DFT results

When B19 TiPt [Pmma] is calculated with MEAM (force field), the cell volume (4 atoms) is 63.22 Å³ and the volume per atom is 15.81 Å³. We ran SevenNet-0 (machine-learned potential) on Sc2Mn3Zn4 [Fmmm] and found that its unit cell volume (36 atoms) is 543.1 Å³ and its volume per atom is 15.09 Å³. We ran r2SCAN+rVV10 on CdPoO3 [Pna21] and found that its volume of the conventional unit cell (20 atoms) is 283.0 Å³ and its volume per atom is 14.15 Å³. When Zn2SeTe [R3m] is calculated with PBEsol, the unit cell volume (hexagonal axes) is 301.3 Å³ and the number of formula units Z is 3. We ran r2SCAN+D4 on B3O3F3 [R3] and found that its unit cell volume (hexagonal axes, 27 atoms) is 356.4 Å³ and its volume per atom is 13.20 Å³. When NiAu5 [C2/m] is calculated with r2SCAN, the unit cell volume is 196.8 Å³ and the number of formula units Z is 2. When SrCa(O2)2 [C2/m] is calculated with r2SCAN, the unit cell volume is 164.4 Å³ and the number of formula units Z is 2. When VRhIrPt [Pmmm] is calculated with r2SCAN, the cell volume (4 atoms) is 55.88 Å³ and the volume per atom is 13.97 Å³. When half-Heusler HfNiSn [F-43m] is calculated with PBE0, the cell volume V (Z = 4) is 223.9 Å³. We ran PET-OMAD-S (machine-learned potential) on Cd2SeTe [P3m1] and found that its unit cell volume is 124.6 Å³ and its number of formula units Z is 1. We ran r2SCAN on Ga4AsSb3 [P3m1] and found that its unit cell volume is 218.5 Å³ and its number of formula units Z is 1. We ran r2SCAN on YNiCu [Imm2] and found that its unit cell volume (12 atoms) is 203.5 Å³.